First-principles data

the Ag-Ga compound Ag4Ga (I4/m) was studied in OFR2, where its unit cell volume (10 atoms) equals 166.0 Å³.
Within DFT-PBEsol, disodium hexafluorotitanate (P-31m) is found to have a unit-cell volume of 116.6 Å³ and a number of formula units Z of 1.
the Hf-Zr-Pb compound Hf3ZrPb8 (Cm) was studied in DFT-r2SCAN, where its unit cell volume equals 603.3 Å³, its number of atoms in the cell equals 24 and its volume per atom equals 25.14 Å³.
Ba2MgTiO5 (barium magnesium titanium oxide) (Ima2) was studied in r2SCAN+U, where its conventional cell volume equals 538.9 Å³ and its number of formula units Z equals 4.
Within r2SCAN+U, MgNiSiO4 olivine is found to have a unit cell volume (Z = 4) of 285.6 Å³.
Within DFT-r2SCAN, BaCaPCl (R3m) is found to have a cell volume V (hexagonal axes) of 364.9 Å³ and a number of atoms in the cell of 12.
Within DFT-r2SCAN, elemental ruthenium is found to have a unit cell volume of 27.09 Å³ and a number of atoms in the cell of 2.
KScCd2F8 (potassium scandium cadmium fluoride) (Cm) was studied in WC, where its unit cell volume equals 434.1 Å³ and its number of formula units Z equals 2.